Calculated properties

## TlSb2 (space group P6/mmm)
PBEsol+SOC results
remark: doubtful
mean Fermi velocity: 9.660 10⁵ m/s